[r²SCAN] RhPt3B (Immm, #71): ΔE_hull = 97 meV atom⁻¹, cohesive energy = 5.86 eV/atom, electronic density of states at the Fermi level N(E_F) = 0.90 per eV per atom, unrenormalised electronic heat capacity coefficient = 10.55 mJ/(mol K²), crystallographic density D_x = 16.91 g/cc, formation energy with SOC = -0.112 eV/atom
[r2SCAN+rVV10] LaInSnBi (Pmmm, #47): ΔE_hull = 24 meV atom⁻¹, cohesive energy = 3.85 eV/atom, electronic density of states at the Fermi level N(E_F) = 0.47 per eV per atom, unrenormalised electronic heat capacity coefficient = 4.44 mJ/(mol K²), crystallographic density D_x = 8.53 g/cc, formation energy with SOC = -0.627 eV/atom
[r²SCAN] VCoB2 (Pnma, #62): ΔE_hull = 111 meV atom⁻¹, cohesive energy = 5.94 eV/atom, electronic density of states at the Fermi level N(E_F) = 0.59 per eV per atom, unrenormalised electronic heat capacity coefficient = 5.52 mJ/(mol K²), crystallographic density D_x = 6.43 g/cc
[r²SCAN] La2Zn2Sn (Cmmm, #65): ΔE_hull = 46 meV atom⁻¹, cohesive energy = 3.41 eV/atom, electronic density of states at the Fermi level N(E_F) = 0.71 per eV per atom, unrenormalised electronic heat capacity coefficient = 8.40 mJ/(mol K²), crystallographic density D_x = 6.82 g/cc, formation energy with SOC = -0.594 eV/atom
[r²SCAN] NbNi2Zn (Pmmn, #59): ΔE_hull = 35 meV atom⁻¹, cohesive energy = 4.53 eV/atom, electronic density of states at the Fermi level N(E_F) = 0.55 per eV per atom, unrenormalised electronic heat capacity coefficient = 5.16 mJ/(mol K²), crystallographic density D_x = 8.87 g/cc
[r²SCAN] Ta3Fe3N (Fd-3m, #227): ΔE_hull = 0.0 meV atom⁻¹, cohesive energy = 6.60 eV/atom, electronic density of states at the Fermi level N(E_F) = 0.41 per eV per atom, unrenormalised electronic heat capacity coefficient = 6.79 mJ/(mol K²), crystallographic density D_x = 13.03 g/cc, formation energy with SOC = -0.508 eV/atom
[r²SCAN] EuPdAl4Si2 (P4/mmm): ΔE_hull = 0.0 meV atom⁻¹, cohesive energy = 4.28 eV/atom, electronic density of states at the Fermi level N(E_F) = 0.24 per eV per atom, unrenormalised electronic heat capacity coefficient = 4.64 mJ/(mol K²), crystallographic density D_x = 4.84 g/cc
[r²SCAN] Sc2AsSe (R-3m, #166): ΔE_hull = 6 meV atom⁻¹, cohesive energy = 5.12 eV/atom, electronic density of states at the Fermi level N(E_F) = 0.42 per eV per atom, unrenormalised electronic heat capacity coefficient = 3.96 mJ/(mol K²), crystallographic density D_x = 4.94 g/cc
[r²SCAN] Nb2V3Ga (P63/mmc): ΔE_hull = 25 meV atom⁻¹, cohesive energy = 5.15 eV/atom, electronic density of states at the Fermi level N(E_F) = 1.05 per eV per atom, unrenormalised electronic heat capacity coefficient = 14.82 mJ/(mol K²), crystallographic density D_x = 7.52 g/cc
[r²SCAN] CaIn3Ga (C2/m): ΔE_hull = 85 meV atom⁻¹, cohesive energy = 2.71 eV/atom, electronic density of states at the Fermi level N(E_F) = 0.38 per eV per atom, unrenormalised electronic heat capacity coefficient = 4.45 mJ/(mol K²), crystallographic density D_x = 6.02 g/cc
[r²SCAN] TiCoIrZn (F-43m, #216): ΔE_hull = 0.0 meV atom⁻¹, cohesive energy = 5.05 eV/atom, electronic density of states at the Fermi level N(E_F) = 0.27 per eV per atom, unrenormalised electronic heat capacity coefficient = 2.52 mJ/(mol K²), crystallographic density D_x = 11.39 g/cc, formation energy with SOC = -0.542 eV/atom
[r²SCAN] Hf5Co2Pt (I4/mcm, #140): ΔE_hull = 91 meV atom⁻¹, cohesive energy = 6.30 eV/atom, electronic density of states at the Fermi level N(E_F) = 1.11 per eV per atom, unrenormalised electronic heat capacity coefficient = 20.88 mJ/(mol K²), crystallographic density D_x = 13.91 g/cc, formation energy with SOC = -0.446 eV/atom
[r²SCAN] TiVGa (P4/nmm, #129): ΔE_hull = 99 meV atom⁻¹, cohesive energy = 4.38 eV/atom, electronic density of states at the Fermi level N(E_F) = 0.65 per eV per atom, unrenormalised electronic heat capacity coefficient = 4.56 mJ/(mol K²), crystallographic density D_x = 6.24 g/cc
[r²SCAN] Ni2PdCu (P4/mmm, #123): ΔE_hull = 96 meV atom⁻¹, cohesive energy = 4.29 eV/atom, electronic density of states at the Fermi level N(E_F) = 0.74 per eV per atom, unrenormalised electronic heat capacity coefficient = 7.00 mJ/(mol K²), crystallographic density D_x = 9.99 g/cc
[r2SCAN+rVV10] NiMn2Te6 (P-31m, #162): ΔE_hull = 36 meV atom⁻¹, cohesive energy = 3.30 eV/atom, electronic density of states at the Fermi level N(E_F) = 0.39 per eV per atom, unrenormalised electronic heat capacity coefficient = 8.28 mJ/(mol K²), crystallographic density D_x = 6.81 g/cc, formation energy with SOC = -0.321 eV/atom
[r²SCAN] V5W3 (Cmmm, #65): ΔE_hull = 12 meV atom⁻¹, cohesive energy = 5.96 eV/atom, electronic density of states at the Fermi level N(E_F) = 1.08 per eV per atom, unrenormalised electronic heat capacity coefficient = 20.40 mJ/(mol K²), crystallographic density D_x = 11.74 g/cc, formation energy with SOC = -0.047 eV/atom
[r²SCAN] Cu3Al (R-3m): ΔE_hull = 91 meV atom⁻¹, cohesive energy = 3.93 eV/atom, electronic density of states at the Fermi level N(E_F) = 0.27 per eV per atom, unrenormalised electronic heat capacity coefficient = 2.56 mJ/(mol K²), crystallographic density D_x = 7.40 g/cc
[r2SCAN+rVV10] HgSbAs (R3m, #160): ΔE_hull = 75 meV atom⁻¹, cohesive energy = 2.13 eV/atom, electronic density of states at the Fermi level N(E_F) = 0.18 per eV per atom, unrenormalised electronic heat capacity coefficient = 1.26 mJ/(mol K²), crystallographic density D_x = 7.66 g/cc, formation energy with SOC = 0.090 eV/atom
[r²SCAN] Sr2Pd6CuSi (C2/m, #12): ΔE_hull = 102 meV atom⁻¹, cohesive energy = 4.21 eV/atom, electronic density of states at the Fermi level N(E_F) = 0.33 per eV per atom, unrenormalised electronic heat capacity coefficient = 7.7 mJ/(mol K²), crystallographic density D_x = 7.54 g/cc
[r²SCAN] SrAg2O3 (Pmmn, #59): ΔE_hull = 73 meV atom⁻¹, cohesive energy = 3.81 eV/atom, electronic density of states at the Fermi level N(E_F) = 0.24 per eV per atom, unrenormalised electronic heat capacity coefficient = 3.36 mJ/(mol K²), crystallographic density D_x = 6.33 g/cc
[r²SCAN] Hf6Pd7Ga16 (Fm-3m, #225): ΔE_hull = 52 meV atom⁻¹, cohesive energy = 4.43 eV/atom, electronic density of states at the Fermi level N(E_F) = 0.16 per eV per atom, unrenormalised electronic heat capacity coefficient = 11.0 mJ/(mol K²), crystallographic density D_x = 10.34 g/cc, formation energy with SOC = -0.552 eV/atom
[r²SCAN] Pr6Fe13As (I4/mcm, #140): ΔE_hull = 42 meV atom⁻¹, electronic density of states at the Fermi level N(E_F) = 0.70 per eV per atom, unrenormalised electronic heat capacity coefficient = 32.8 mJ/(mol K²), crystallographic density D_x = 7.16 g/cc, total magnetic moment without the 4f contribution = 0.00 μB per formula unit
[r²SCAN] Ba2Pt2Ga (C2/c, #15): ΔE_hull = 65 meV atom⁻¹, cohesive energy = 4.50 eV/atom, electronic density of states at the Fermi level N(E_F) = 0.21 per eV per atom, unrenormalised electronic heat capacity coefficient = 2.45 mJ/(mol K²), crystallographic density D_x = 9.46 g/cc, formation energy with SOC = -0.811 eV/atom
[r²SCAN] Y2FeAgC (P4/mmm, #123): ΔE_hull = 0.0 meV atom⁻¹, cohesive energy = 5.02 eV/atom, electronic density of states at the Fermi level N(E_F) = 0.39 per eV per atom, unrenormalised electronic heat capacity coefficient = 4.60 mJ/(mol K²), crystallographic density D_x = 6.26 g/cc